Simulation summary

* CaF₂ [Fm3̄m]: DFT-PBEsol (remark: doubtful) cell volume V (12 atoms) 159.7 Å³